Computed values

| Compound | Space group | Theory | Result |
|---|---|---|---|
| Li2Mn2OSe2 | I4/mmm, no. 139 | r²SCAN+rVV10 | unit cell volume 229.0 Å³; number of formula units Z 2 |
| AlB2-type YB2 | - | r²SCANh | volume of the conventional unit cell 36.33 Å³; number of formula units Z 1 |
| Ta2MoOs | Fm-3m | PBEsol | unit cell volume (Z = 4) 255.3 Å³ |
| barium cobalt silver oxide Ba2Co3AgO6 | Fmmm, no. 69 | PBE+U | unit cell volume (Z = 8) 1452 Å³ |
| calcium tin sulfide Ca2SnS4 | Pbam, no. 55 | PBEsol | unit-cell volume 310.8 Å³; number of atoms in the cell 14; volume per atom 22.20 Å³ |
| Lu2AsTe | P6_3/mmc, no. 194 | r2SCAN | volume of the conventional unit cell 200.2 Å³; number of atoms in the cell 8; volume per atom 25.03 Å³ |
| HfTe2 | P63mc | rev-vdW-DF2 | unit cell volume 188.1 Å³; number of atoms in the cell 6 |
| Cd4Hg4Te3SSe4 | R3m | PBEsol | unit cell volume (hexagonal axes) 1455 Å³; number of atoms in the cell 48 |
| In2AlN2P | Cm, no. 8 | r2SCAN | unit cell volume 404.9 Å³; number of formula units Z 4; volume per atom 16.87 Å³ |
| PtAgCu3 intermetallic | Cm, no. 8 | r2SCAN | unit cell volume (10 atoms) 135.9 Å³ |
| AgNi2Sn intermetallic | P4/mmm, no. 123 | r2SCAN | conventional cell volume 57.59 Å³; number of formula units Z 1 |
| Zr3N2O3 | Cmc2_1, no. 36 | r2SCAN | unit cell volume 460.5 Å³; number of formula units Z 4 |
| wurtzite CdSe | P6_3mc, no. 186 | PBE | cell volume 119.0 Å³; number of atoms in the cell 4 |
| zirconium tantalum aluminum carbide Zr3Ta2AlC2 | P3m1, no. 156 | SevenNet-0 (machine-learned potential) | volume of the unit cell (8 atoms) 136.2 Å³; volume per atom 17.02 Å³ |
| Cd8Se3STe4 | P3m1, no. 156 | Stillinger-Weber (force field) | unit cell volume 485.3 Å³; number of atoms in the cell 16 |
| TiSn2SSe5 | P3m1, no. 156 | LDA | volume of the unit cell 204.0 Å³; number of atoms in the cell 9 |
| ordered Ta0.25Nb0.75N | Pmm2, no. 25 | PET-OMat-S (machine-learned potential) | unit cell volume 87.07 Å³; number of atoms in the cell 8; volume per atom 10.88 Å³ |
| ordered Mg0.4Zn0.6S | R3m, no. 160 | PBEsol | cell volume V (hexagonal axes, 30 atoms) 614.9 Å³ |
| Co9Si4B2 | I-42m, no. 121 | r2SCAN | unit cell volume (30 atoms) 298.5 Å³; volume per atom 9.950 Å³ |
| calcium palladium oxide Ca2PdO4 | I4/mmm, no. 139 | r2SCAN | conventional cell volume 177.2 Å³; number of formula units Z 2 |
| Zr2Nb2Si3 | C2/m | PBEsol | cell volume V 246.5 Å³; number of formula units Z 2 |
| BaCd2Sb2 | P-3m1 | PBEsol | volume of the conventional unit cell (Z = 1) 157.0 Å³ |
| LiBiOSe | P4/nmm, no. 129 | rVV10 | unit-cell volume 147.4 Å³; number of atoms in the cell 8; volume per atom 18.42 Å³ |
| KNa2Ag3SbP | R3m, no. 160 | r2SCAN | cell volume V (hexagonal axes) 604.2 Å³; number of atoms in the cell 24 |